[HSE06] PtSnS3 (Pnma): computed band gap Eg = 0.31 eV